CsLuMo2O8 [P-3m1] by DFT (r2SCAN) → absolute value of the nuclear quadrupole coupling constant of lutetium 472 MHz, highest-frequency Lu NQR line 101 MHz, main component V_zz of the EFG tensor at Mo 1.93 ×10²¹ V/m², η of the EFG at Mo 0.00, absolute value of the nuclear quadrupole coupling constant of molybdenum 1.03 MHz, highest-frequency Mo NQR line 0.308 MHz